r2SCAN+rVV10 predicts that amorphous As20Ge20Se33Te27 (remark: a learned potential made the glass; this method failed its lab check; its conductivities tend to be low) has an Allen–Feldman thermal conductivity κ_AF at T = 600 K of 0.138 W m⁻¹ K⁻¹.

r²SCAN gives ScTa₂Mn₉ (R3̄m) a Ta-site μ_spin magnitude (incl. SOC) of 0.23 Bohr magnetons.

r²SCAN gives Y5GaSi2 (I4/mcm) a site-projected magnetic moment of Ga of 0.03 Bohr magnetons.

HSE06 gives Mg₂NiAg (Fm3̄m) (remark: without LO-TO splitting) a maximum zone-center phonon frequency (no LO-TO splitting) of 274 cm^-1.

AMSET without the carriers' screening of phonons (r2SCAN's bands fitted to HSE06's, with spin-orbit coupling) gives InSiTe3 (P-31m) an AMSET carrier mobility at an n-type doping level of 10¹⁹ cm⁻³ and T = 600 K of 39 cm2/V·s.

r²SCAN gives BaBiO₂I (Cmcm) (for T = 600 K) a lattice thermal conductivity of 1.4 W m⁻¹ K⁻¹, a phonon thermal conductivity of the isotopically pure crystal of 1.4 W m⁻¹ K⁻¹, a lattice thermal conductivity at a grain size of 100 nm of 1.2 W m⁻¹ K⁻¹, a phonon thermal diffusivity D_ph of 0.89 mm²/s, an isochoric heat capacity per unit volume of 1.57 MJ/(m³ K) and an anharmonic phonon linewidth as a percentage of phonon frequency (weighted by heat capacity) of 5.3.

HSE06 with spin–orbit coupling gives hole transport in Y₂ScIn₃Te₆ (C2/m) a thermoelectric power at 600 K and a carrier density of 1e+18 cm⁻³ of 14 μV/K, a thermoelectric power at 600 K and a carrier density of 1e+19 cm⁻³ of 40 μV/K and a thermoelectric power at 600 K and a carrier density of 1e+20 cm⁻³ of 48 μV/K.

HSE06 gives PrCuO3 (R-3c) (remark: 4f moments left out) a magnetic moment of 0.0 Bohr magnetons per atom.

r2SCAN+rVV10 with HSE06 band edges predicts that a monoclinic Ba₂ZnO₃(001)/orthorhombic CuSbS₂(001) junction has a VBO (Ba₂ZnO₃ relative to CuSbS₂) of -1.58 eV and a CBO (Ba₂ZnO₃ relative to CuSbS₂) of 1.25 eV.

r2SCAN with spin–orbit coupling predicts that Fe₆NiRh₅ (Immm) has a μ_orb of Ni (spins ∥ b) of 0.039 Bohr magnetons and an orbital magnetic moment of nickel with spins along c of 0.044 Bohr magnetons.

r2SCAN+U predicts that Gd₃MoO₇ (P2₁2₁2₁) (for T = 300 K) has an upper cut-off frequency enclosing 50% of the integrated spectral thermal conductivity κ(ω) of 39 cm^-1 and an upper cut-off frequency enclosing 90% of the integrated spectral thermal conductivity κ(ω) of 216 cm^-1.

HSE06 predicts that Ca₃Mg₄ (101̄0) (P6₃/m) (8.1 Å thick film) has a work function of 2.8 eV.

r²SCAN predicts that Cu₃O₂(SeO₄) (Cmc2₁) has a mean atomic volume of 12 A^3/atom.

r2SCAN+rVV10 predicts that C5H7BrO2 (P212121) has an average Bader charge of C of 0.39 e, an average Bader charge of H of 0.07 e, an average Bader charge of O of -1.16 e and an average Bader charge of Br of -0.13 e.

r2SCAN+rVV10 gives SrZn₂Sb₂ (Amm2) a principal EFG component V_zz at the Sr site of -3.57 ×10²¹ V/m², an asymmetry parameter of the electric field gradient at Sr of 0.05, a magnitude of C_Q(Sr) of 26.3 MHz and a highest nuclear quadrupole resonance frequency of strontium of 4.39 MHz.

r²SCAN predicts that NH₄ZrSnF₇ (Pmna) has an electron band mass of 12.00 m₀.

r²SCAN gives Zn₂SnSiAs₄ (I4̄) a density of 5.14 g/cm^3, a formation energy with respect to competing phases of 7 meV atom⁻¹ and an E_coh of 3.06 eV atom⁻¹.

SG4 predicts that Ti₂Ta₅ (I4/mmm) (-3.6% biaxial (100) strain at constant perpendicular cell length) has a calculated band-gap energy of 0.0 eV.

r2SCAN+rVV10 predicts that melt-quenched amorphous Se₆₀Ge₃₅As₅ (remark: a learned potential made the glass) has an average BEC of As of 0.95 e, an average BEC of Ge of 2.23 e and an average BEC of Se of -1.38 e.

r²SCAN gives InGa₂Sb₃ (Imm2) a lowest zone-centre optic mode frequency (negative when imaginary) of 47.87 cm^-1, an average κ_L at 300 K of 15.90 W m⁻¹ K⁻¹ and a κ_l,avg (300 K, no isotope scattering) of 16.08 W m⁻¹ K⁻¹.

r²SCAN gives Pu₂TeF₄ (R3̄m) a Pu-site μ_spin magnitude (incl. SOC) of 4.31 Bohr magnetons and a spin contribution to the total magnetic moment with SOC of 9.70 μB per formula unit.

r²SCAN gives ScPd2Au8 (C2/m) a principal EFG component V_zz at the Sc site of 0.46 ×10²¹ V/m², an asymmetry parameter of the electric field gradient at Sc of 0.79, a magnitude of C_Q(Sc) of 2.43 MHz, a highest nuclear quadrupole resonance frequency of scandium of 0.487 MHz, a principal EFG component V_zz at the Pd site of 0.69 ×10²¹ V/m² and an asymmetry parameter of the electric field gradient at Pd of 0.28.

r²SCAN predicts that Cd2Nb2O7 (Ima2) has an average Bader charge of Cd of 1.36 e, an average Bader charge of Nb of 2.91 e and an average Bader charge of O of -1.22 e.

r2SCAN+rVV10 gives CsRhIrSb₂ (I4̄m2) a principal EFG component V_zz at the Sb site of -10.5 ×10²¹ V/m², an asymmetry parameter of the electric field gradient at Sb of 0.11, a magnitude of C_Q(Sb) of 138 MHz and a highest nuclear quadrupole resonance frequency of antimony of 41.3 MHz.